DFT results

According to r2SCAN+U, AcCrO$_{6}$Sb [Cc, no. 9] has an energy above hull (E$_{hull}$) of 17 meV per atom, a D$_{calc}$ of 6.58 g/cc and a heat of formation with spin-orbit effects included of -2.482 eV per atom.

At the MACE-MPA-0 (machine-learned potential) level, the neutral point defect $\mathrm{Y_{i}}$ in CuPY [P6$_{3}$/mmc, no. 194] (24-atom cell, from the pure elements) shows an E$_{f}$ of 5.59 eV.

At the hybrid DFT (HSE06) level, C10H18F6N4Si [P21/c] shows a theoretical E$_{gap}$ of 5.81 eV.

At the r2SCAN+D3(BJ)-ATM level, NScY$_{2}$Zn [P4/mmm, no. 123] shows an atomic volume of 19.9 Å3/atom.

According to r2SCAN+rVV10 with HSE06 band edges, the KLaO$_{2}$(0001)/Sb$_{2}$TeSe$_{2}$(0001) heterointerface has a conduction band offset (film relative to the substrate) of 4.93 eV.

At the DFT (r2SCAN) level, N$_{8}$TaTi$_{7}$ [Fm$\bar{3}$m, no. 225] shows an electric field gradient V$_{zz}$ at Ta of 0.00 ×10²¹ V/m².

At the hybrid DFT (HSE06) level, the ($\mathrm{Al_{Si}}$ + $\mathrm{Cu_{i}}$) complex in alpha-quartz O$_{2}$Si [P3$_{2}$21, no. 154] shows an E$_{bind}$ (($\mathrm{Al_{Si}}$–$\mathrm{Cu_{i}}$) (q = +1) from $\mathrm{Al_{Si}}$ (q = -1) + $\mathrm{Cu_{i}}$ (q = +2), positive means attraction) of 2.72 eV and an E$_{bind}$ (($\mathrm{Al_{Si}}$–$\mathrm{Cu_{i}}$) (q = 0) from $\mathrm{Al_{Si}}$ (q = -1) + $\mathrm{Cu_{i}}$ (q = +1), positive means attraction) of 1.46 eV.

According to DFT (r2SCAN), AlCaIr$_{2}$Ti [I$\bar{4}$m2, no. 119] has a N_3d(E$_{F}$) of Ca in states/(eV·Ca atom) of 0.26, a N_3d(E$_{F}$) of Ti in states/(eV·Ti atom) of 0.86, a N_5d(E$_{F}$) of Ir in states/(eV·Ir atom) of 0.28 and a N_3p(E$_{F}$) of Al in states/(eV·Al atom) of 0.26.

At the HSE06+D3 level, S [P3$_{2}$21, no. 154] shows a lowest zone-center optical phonon frequency (negative if imaginary) of 14.45 cm^-1.

At the SevenNet-0+D3(BJ) (machine-learned potential) level, ordered Ba$_{0.5}$Ca$_{0.5}$WS$_{4}$ [I$\bar{4}$, no. 82] shows an incompressibility of 40 GPa.

According to r2SCAN+U, Cl$_{4}$I$_{2}$NpTl$_{2}$ [I4/mmm, no. 139] has a minimum neptunium–chlorine bond distance d$_{min}$ of 2.57 Å, a minimum neptunium–iodine bond distance d$_{min}$ of 3.05 Å and a minimum thallium–iodine bond distance d$_{min}$ of 3.68 Å.

At the DFT (r2SCAN) level, Hf$_{2}$N$_{2}$S [P$\bar{3}$m1, no. 164] shows a minimum hafnium–nitrogen bond distance d$_{min}$ of 2.11 Å and a minimum hafnium–sulfur bond distance d$_{min}$ of 2.81 Å.

According to r2SCAN+U, BaTb₂NiO₅ [Immm, #71] (remark: 4f levels left out) has an energy above hull (E$_{hull}$) of 3 meV per atom, a D$_{calc}$ of 7.93 g/cc and a total magnetic moment μ$_{tot}$ excluding 4f electrons of 0.00 μB per formula unit.

At the DFT (r2SCAN) level, ZrRhPtAu [Pmmm] shows a lightness (L*) of 83, a redness (a*) of -1, a color parameter b* of 0.00 and a C*$_{ab}$ of 1.

According to SevenNet-0 (machine-learned potential), ordered Mg$_{0.8}$Zn$_{0.2}$S$_{0.8}$Se$_{0.2}$ [R3m, no. 160] has an incompressibility of 54 GPa.

At the r2SCAN with spin–orbit coupling level, electrons in KAlP4O12 [C2/m] shows a Seebeck coefficient at 300 K and a carrier concentration of 1e+18 cm⁻³ of -417 μV K⁻¹, a Seebeck coefficient at 300 K and a carrier concentration of 1e+19 cm⁻³ of -225 μV K⁻¹ and a Seebeck coefficient at 300 K and a carrier concentration of 1e+20 cm⁻³ of -75 μV K⁻¹.